Computed values

Formula & Space group & Theory & Cell volume [Å³] & Number of formula units Z \\
\hline
LiMg$_2$Ga & Fm$\bar{3}$m & DFT (r2SCAN) & 289.6 & 4 \\